Computed values

compound, space group, method, remark, result
magnesite (CMgO3), #167, r2SCAN meta-GGA, -, "unit cell volume (hexagonal axes, 30 atoms) 276.9 Å³"
Ba3La3YO9, R3, r2SCAN meta-GGA, -, "conventional cell volume (hexagonal axes, Z = 3) 918.2 Å³"
LaY2Rh, Cmcm, r2SCAN meta-GGA, -, unit cell volume 463.4 Å³; number of formula units Z 4
GeLaNV, #129, vdW-DF3-opt2, -, unit cell volume (8 atoms) 133.5 Å³
La2Hf2O7, P21, DFT (PBEsol), -, cell volume V (44 atoms) 615.8 Å³; volume per atom 14.00 Å³
Fe6Mn6Zr, #8, r2SCAN meta-GGA, -, conventional cell volume 355.2 Å³; number of formula units Z 2
Ag2LiSe2Tl, #164, DFT-LDA, -, cell volume V (6 atoms) 125.5 Å³
Mo3S5Te, #8, rVV10, -, unit cell volume (18 atoms) 359.1 Å³
SrHfSb2O8, P-3m1, MACE-MPA-0 (machine-learned potential), -, unit cell volume (Z = 1) 207.9 Å³
Au2In4Pd, #166, r2SCAN meta-GGA, -, cell volume V (hexagonal axes) 468.9 Å³; number of formula units Z 3
As3GaGeHgSi4, #1, r2SCAN+rVV10, -, unit cell volume 222.3 Å³; number of atoms in the cell 10; volume per atom 22.23 Å³
MgZn3Be4Te8, P-4, HSE06 hybrid DFT, -, unit cell volume 415.5 Å³; number of atoms in the cell 16; volume per atom 25.97 Å³
antifluorite K2Se, Fm-3m, AM05, -, conventional cell volume 454.2 Å³; number of atoms in the cell 12; volume per atom 37.85 Å³
F6InK2Na, #225, DFT (PBEsol), -, cell volume 630.4 Å³; number of formula units Z 4
Al4CuNiW2, #123, PET-OMat-S (machine-learned potential), -, unit cell volume (8 atoms) 114.1 Å³
YCo2Ga2, I4/mmm, r2SCAN meta-GGA, -, cell volume V (10 atoms) 163.2 Å³; volume per atom 16.32 Å³
orthorhombic CuFe2S3, -, DFT-LDA, it relaxed far from the starting structure, volume of the conventional unit cell (24 atoms) 340.6 Å³
Fr4AmO5, C2, r2SCAN meta-GGA, -, conventional cell volume 518.4 Å³; number of atoms in the cell 20
Ag4Cr3K2O12, #12, r2SCAN+U, -, unit cell volume 1244 Å³; number of formula units Z 4
GaN2Ti3, #194, DFT (PBEsol), -, volume of the conventional unit cell (Z = 2) 138.5 Å³; volume per atom 11.54 Å³
CoNi3Si2, #164, DFT (PBE), -, conventional cell volume (Z = 1) 65.39 Å³; volume per atom 10.90 Å³
As3Be2PSi2, #5, r2SCAN meta-GGA, -, cell volume 293.9 Å³; number of formula units Z 2
1T-HfSe2, P-3m1, rVV10, -, volume of the conventional unit cell (Z = 1) 77.35 Å³; volume per atom 25.78 Å³
MoV2, #141, HSE06 hybrid DFT, -, cell volume 167.0 Å³; number of formula units Z 4; volume per atom 13.91 Å³
NbSe6Sn3Te2, #156, rev-vdW-DF2, -, unit cell volume (Z = 1) 309.6 Å³; volume per atom 25.80 Å³
LaPrGd2Cu2TiO10, P21, r2SCAN+U, -, unit cell volume 427.0 Å³; number of atoms in the cell 34
AlMg2Y3, #164, r2SCAN meta-GGA, -, conventional cell volume (6 atoms) 155.7 Å³
Ag2NiSn, #129, DFT (PBE), -, unit cell volume (8 atoms) 139.1 Å³
Cu3La2MgZn4, #115, r2SCAN meta-GGA, -, unit cell volume 191.8 Å³; number of atoms in the cell 10; volume per atom 19.18 Å³
BiAlO3, R3m, r2SCAN meta-GGA, -, "cell volume V (hexagonal axes, Z = 3) 167.7 Å³"
BiGdPt, #131, DFT (PBEsol), -, cell volume 154.9 Å³; number of formula units Z 2
LiMnSb, #129, DFT (PBEsol), not the ground state, unit cell volume 124.9 Å³; number of formula units Z 2; volume per atom 20.81 Å³